Computed values

Crystal	Space group	System	Method	Remark	Result
tetragonal Ba$_3$ZnON$_2$	P4/mmm	H$_{\mathrm{i}}$, under the most favorable growth conditions for the defect	r2SCAN with HSE06 band edges	-	defect formation energy of the -1 charge state for E$_F$ at the valence band edge 2.10 eV
rhombohedral LaScIn$_2$O$_6$	R-3	-	GGA-PBEsol	-	static k value 16.3
Ti5ZnAl2	I4/mmm	-	r2SCAN meta-GGA	-	ε′(633 nm) -2.2; imaginary part of the relative permittivity at 633 nm 18
orthorhombic YAuS$_2$	Pnma	-	r2SCAN shifted to the HSE06 gap	-	refractive index for 589 nm light polarised parallel to the a-axis 2.66; refractive index along the b axis at 589 nm 2.48; real part of the refractive index for E ∥ c at 589 nm 2.86
lakargiite (CaZrO$_3$)	-	Cl$_{\mathrm{O}}$, 4c site at fractional coordinates (0.46, 0.25, 0.61), growth optimized for forming this defect	r2SCAN with HSE06 band edges	further charges may be stable	defect formation energy of the +1 charge state for E$_F$ at the valence band edge -2.44 eV; defect formation energy of the 0 charge state for E$_F$ at the valence band edge 2.97 eV
monoclinic SrNb$_2$V$_2$O$_{11}$	Cm	-	HSE06 hybrid DFT	-	high-frequency dielectric constant ε$_∞$ 4.19; refractive index 2.05; birefringence 0.142; below-gap reflectance 0.118; electronic part of the polarisability (α$_{el}$) 29.2 Å³ per formula unit
tetragonal Nb$_2$Pb	I4/mmm	-	GGA-PBEsol	-	electronic density of states near the Fermi level (within about 0.2 eV) 0.470 states/eV per atom; mean Fermi speed 4.505 10⁵ m/s; modulus of rigidity (Hill average) 78.27 GPa; modulus of elasticity (Hill average) 200.6 GPa; single-crystal elastic constant C11 239.2 GPa; single-crystal elastic constant C12 121.7 GPa
CsSmSiS4	P212121	Co on Sm's site, in the growth that favours it most	r2SCAN+rVV10 with HSE06 band edges	-	formation energy for E$_F$ in the middle of the band gap 1.25 eV
tetragonal CaMgZn$_2$Al	I-4m2	under biaxial strain of +1.5% in the (001) plane	r2SCAN meta-GGA	-	lattice parameter a 4.347 Å; unit-cell parameter c 11.07 Å; ρ 3.527 g cm⁻³; mean nearest-neighbor separation 2.705 Å; distance from zinc to the closest atom in its first coordination shell 2.443 Å; longest Zn–neighbour distance in the first coordination sphere 2.667 Å
trirutile MgTa$_2$O$_6$	-	temperature: 300 K	r2SCAN meta-GGA	-	cutoff frequency for 50% of the phonon heat transport 68 cm⁻¹; cutoff frequency for 90% of the phonon heat transport 227 cm⁻¹
Ni5Ga3Si2	Cmcm	-	r2SCAN meta-GGA	-	mean net atomic charge of Ni from Bader analysis -0.37 e; mean net atomic charge of Ga from Bader analysis 0.38 e; mean net atomic charge of Si from Bader analysis 0.36 e
tetragonal LaPtAgAl$_2$	P4/nmm	-	r2SCAN meta-GGA	-	absorption cross section per unit volume of a small sphere in water from 400 to 700 nm 26 μm²/μm³; absorption cross section per unit volume of a small sphere in water from 700 to 1350 nm 5.4 μm²/μm³
monoclinic IrSnTe	P2$_1$/c	lattice parameters set to IrSnSe values	r2SCAN meta-GGA	-	softest optical mode frequency at q = 0 (negative if unstable) 72.15 cm⁻¹
tetragonal MoCuAl$_2$	P4/mmm	-	r2SCAN meta-GGA	-	average volume per atom 13.9 Å³ per atom
hexagonal Y$_3$InO	P6$_3$/mmc	-	r2SCAN meta-GGA	-	magnetic moment per atom 0.30 μ_B/atom
Tl2SnCl2F4	C2/m	-	r2SCAN+rVV10	-	heat of formation -2.07 eV atom⁻¹